Simulation summary

compound & symmetry & system & theory & remark & result \\
\hline
FePd9Ti2 & P4/mmm & - & DFT-r2SCAN & - & density of states within about 0.4 eV of the Fermi energy 0.466 states/eV per atom; spin polarization near the Fermi level -18.34 %; Hill-averaged shear modulus GH 84.71 GPa; isotropic Young's modulus in the Voigt–Reuss–Hill (VRH) scheme 221.6 GPa; stiffness matrix element C11 269.6 GPa; stiffness matrix element C12 154.6 GPa \\
CrRhAs & P31m & Cu substituting for Cr, 1 in 9 & DFT-PBEsol & not the ground state & density of states within about 0.4 eV of the Fermi energy 0.781 states/eV per atom; spin polarization near the Fermi level 27.34 %; M_tot per cell 26.75 μB; largest atomic spin magnetic moment 3.170 μB \\
GePb8C3 & P3m1 & +0.5% biaxial strain in the (0001) plane & rev-vdW-DF2 & - & density of states within about 0.4 eV of the Fermi energy 0.433 states/eV per atom; total energy per atom referenced to zero strain 0.246 meV per atom; average in-plane normal stress (+ tensile, − compressive) 0.463 GPa \\
MnNi2Zn & Fm-3m & neutral Ni on the Mn site, 32-atom supercell & DFT-r2SCAN & - & density of states within about 0.4 eV of the Fermi energy 0.402 states/eV per atom; spin polarization near the Fermi level -18.28 %; M_tot per cell 36.37 μB; largest atomic spin magnetic moment 3.749 μB \\
Al17GaIr3Rh15 & Cm & - & DFT-r2SCAN & - & density of states within about 0.4 eV of the Fermi energy 0.325 states/eV per atom \\
AlC2Ta2Zr & P63/mmc & neutral missing Zr atom, 48-atom supercell & DFT-PBEsol & doubtful: the average over energy may be far from the value at the Fermi level itself, and can even change the other way & density of states within about 0.4 eV of the Fermi energy 0.282 states/eV per atom \\
GeTa & F-43m & - & BEEF-vdW & - & density of states within about 0.4 eV of the Fermi energy 0.866 states/eV per atom \\
Ga2PdPtZr2 & Amm2 & - & r²SCAN+SOC & - & density of states within about 0.4 eV of the Fermi energy 0.564 states/eV per atom \\
BaNbO8Sb2 & P-3m1 & using the BaNbP2O8 cell parameters & DFT-r2SCAN & - & density of states within about 0.4 eV of the Fermi energy 0.238 states/eV per atom \\
Li3CaRu2Ga6 & R3m & - & DFT-r2SCAN & - & density of states within about 0.4 eV of the Fermi energy 0.398 states/eV per atom; highest phonon frequency at q = 0 for the cell used in the calculation 403.2 cm⁻¹; excess enthalpy over a mechanical mixture of R-3m Ca2RuGa3 and R-3m Li2RuGa3 4.803 meV per atom \\
Bi2Pd & Pa-3 & neutral missing Bi atom, 24-atom supercell & HSE12 & - & density of states within about 0.4 eV of the Fermi energy 0.401 states/eV per atom \\
AlCaGa & P63/mmc & using the CaGaSn cell parameters & optB88-vdW & - & density of states within about 0.4 eV of the Fermi energy 0.500 states/eV per atom \\
S5Se3Sn2V2 & Cm & - & r²SCAN+D3(BJ) & - & density of states within about 0.4 eV of the Fermi energy 0.372 states/eV per atom; spin polarization near the Fermi level 68.18 %; largest atomic spin magnetic moment 1.254 μB \\
BaIrGa6 & P4/mmm & neutral Ga-on-Ir antisite, 32-atom cell & r²SCAN+SOC & - & density of states within about 0.4 eV of the Fermi energy 0.323 states/eV per atom \\
HfMgSc2 & P4/mmm & - & HSEsol & - & density of states within about 0.4 eV of the Fermi energy 0.725 states/eV per atom \\
skutterudite rhodium triphosphide & - & Ag dopant on a Rh site, 1-in-8 replacement & DFT (LDA) & - & density of states within about 0.4 eV of the Fermi energy 0.191 states/eV per atom \\